First-principles data

r2SCAN run on NbAg2Zn3 in P4/mmm finished: E_above_hull = 71 meV per atom, energy of cohesion = 2.83 eV atom⁻¹, density of states at the Fermi level = 0.38 per eV per atom, band value of the electronic specific heat coefficient = 5.34 mJ/(mol K²), density = 8.91 g/cc
r2SCAN run on Co2HfSiC in Cmcm finished: E_above_hull = 127 meV per atom, energy of cohesion = 6.12 eV atom⁻¹, density of states at the Fermi level = 0.32 per eV per atom, band value of the electronic specific heat coefficient = 3.80 mJ/(mol K²), density = 9.45 g/cc, formation enthalpy with spin-orbit coupling = -0.496 eV atom⁻¹
r2SCAN run on Ga5AlSn in P4/mmm finished: E_above_hull = 136 meV per atom, energy of cohesion = 2.87 eV atom⁻¹, density of states at the Fermi level = 0.38 per eV per atom, band value of the electronic specific heat coefficient = 6.23 mJ/(mol K²), density = 5.92 g/cc, formation enthalpy with spin-orbit coupling = 0.137 eV atom⁻¹
r2SCAN run on Hf-Fe-Bi compound Hf4FeBi2 in I4/mcm finished: E_above_hull = 0.0 meV per atom, energy of cohesion = 5.23 eV atom⁻¹, density of states at the Fermi level = 0.58 per eV per atom, band value of the electronic specific heat coefficient = 9.66 mJ/(mol K²), density = 12.48 g/cc, formation enthalpy with spin-orbit coupling = -0.261 eV atom⁻¹
r2SCAN run on magnesium gallium germanide (MgGa2Ge) in P4/mmm finished: E_above_hull = 171 meV per atom, energy of cohesion = 2.78 eV atom⁻¹, density of states at the Fermi level = 0.37 per eV per atom, band value of the electronic specific heat coefficient = 3.52 mJ/(mol K²), density = 5.43 g/cc
r2SCAN run on titanium aluminum germanide (Ti12Al3Ge) in Pmmm finished: E_above_hull = 62 meV per atom, energy of cohesion = 4.71 eV atom⁻¹, density of states at the Fermi level = 0.98 per eV per atom, band value of the electronic specific heat coefficient = 37.1 mJ/(mol K²), density = 4.55 g/cc
r²SCAN+rVV10 run on tantalum nickel telluride (TaNiTe2) in P21/c finished: E_above_hull = 0.0 meV per atom, energy of cohesion = 4.98 eV atom⁻¹, density of states at the Fermi level = 0.40 per eV per atom, band value of the electronic specific heat coefficient = 3.76 mJ/(mol K²), density = 9.06 g/cc, formation enthalpy with spin-orbit coupling = -0.412 eV atom⁻¹
r2SCAN run on titanium niobium gold nitride (Ti2NbAuN) in P4/mmm finished: E_above_hull = 62 meV per atom, energy of cohesion = 5.75 eV atom⁻¹, density of states at the Fermi level = 0.47 per eV per atom, band value of the electronic specific heat coefficient = 5.50 mJ/(mol K²), density = 9.19 g/cc, formation enthalpy with spin-orbit coupling = -0.971 eV atom⁻¹
r2SCAN run on La-Au-Zn compound La3Au2Zn in P4/mmm finished: E_above_hull = 38 meV per atom, energy of cohesion = 4.02 eV atom⁻¹, density of states at the Fermi level = 0.75 per eV per atom, band value of the electronic specific heat coefficient = 10.62 mJ/(mol K²), density = 9.09 g/cc, formation enthalpy with spin-orbit coupling = -0.684 eV atom⁻¹
r2SCAN run on Ba-Ag-Au compound Ba3AgAu in Pnma finished: E_above_hull = 32 meV per atom, energy of cohesion = 2.89 eV atom⁻¹, density of states at the Fermi level = 0.76 per eV per atom, band value of the electronic specific heat coefficient = 8.95 mJ/(mol K²), density = 5.85 g/cc, formation enthalpy with spin-orbit coupling = -0.410 eV atom⁻¹
r2SCAN run on Ba-Sc-Sn compound Ba2Sc3Sn4 in P21/c finished: E_above_hull = 76 meV per atom, energy of cohesion = 3.96 eV atom⁻¹, density of states at the Fermi level = 0.22 per eV per atom, band value of the electronic specific heat coefficient = 4.68 mJ/(mol K²), density = 5.52 g/cc, formation enthalpy with spin-orbit coupling = -0.716 eV atom⁻¹
r2SCAN run on Sr-Mg compound SrMg5 in P6/mmm finished: E_above_hull = 19 meV per atom, energy of cohesion = 1.78 eV atom⁻¹, density of states at the Fermi level = 0.53 per eV per atom, band value of the electronic specific heat coefficient = 7.44 mJ/(mol K²), density = 2.08 g/cc
r2SCAN run on V2Pd3Pt4 in C2/m finished: E_above_hull = 13 meV per atom, energy of cohesion = 5.34 eV atom⁻¹, density of states at the Fermi level = 0.85 per eV per atom, band value of the electronic specific heat coefficient = 17.91 mJ/(mol K²), density = 15.15 g/cc, formation enthalpy with spin-orbit coupling = -0.398 eV atom⁻¹
r²SCAN+rVV10 run on AgGe3Te4 in Imm2 finished: E_above_hull = 32 meV per atom, energy of cohesion = 3.21 eV atom⁻¹, density of states at the Fermi level = 0.38 per eV per atom, band value of the electronic specific heat coefficient = 7.20 mJ/(mol K²), density = 6.76 g/cc, formation enthalpy with spin-orbit coupling = -0.029 eV atom⁻¹
r2SCAN run on calcium scandium zirconium nitride (CaScZr2N4) in Imma finished: E_above_hull = 32 meV per atom, energy of cohesion = 6.49 eV atom⁻¹, density of states at the Fermi level = 0.16 per eV per atom, band value of the electronic specific heat coefficient = 2.96 mJ/(mol K²), density = 5.41 g/cc
r²SCAN+rVV10 run on Sn6As2TeSe3 in C2/m finished: E_above_hull = 67 meV per atom, energy of cohesion = 3.38 eV atom⁻¹, density of states at the Fermi level = 0.40 per eV per atom, band value of the electronic specific heat coefficient = 11.3 mJ/(mol K²), density = 6.45 g/cc, formation enthalpy with spin-orbit coupling = -0.243 eV atom⁻¹